Computed values

Compound & Space group & Theory & Remark & Largest ωLO among the polar modes [cm^-1] & experimental value \\
\hline
Y3SbO7 & Cmcm & DFT (r2SCAN) & - & 772 & - \\
manganese orthoborate & Pnnm & PBEsol+U & - & 1359 & - \\
orthorhombic gadolinium trifluoride & - & r2SCAN and HSE06 & - & 496 & - \\
Rb2PuO2Cl4 & C2/m & r2SCAN+rVV10 and HSE06 & - & 971 & - \\
TlCu2O2 & Imma & r2SCAN and HSE06 & - & 665 & - \\
TiVO4 & Pmn21 & r2SCAN+U and HSE06 & - & 935 & - \\
Bi2OS2 & Cmc21 & DFT (r2SCAN) & - & 490 & - \\
Mg2HgS3 & Fdd2 & DFT (r2SCAN) & - & 402 & - \\
Y4AgBiS8 & R3m & r2SCAN and r2SCAN+rVV10 & - & 352 & - \\
BaSnF6 & Fm-3m & DFT (r2SCAN) & has imaginary modes & 607 & - \\
Li2NiW2O8 & P-1 & r2SCAN+U and HSE06 & - & 969 & - \\
wurtzite cobalt monoxide & P63mc & r2SCAN+U and HSE06 & - & 598 & CoO (rock-salt, Fm-3m): zone-centre LO phonon 552 cm⁻¹ (298 K, IR reflectance) \\
AgMg2F5 & Cmcm & DFT (r2SCAN) & - & 579 & - \\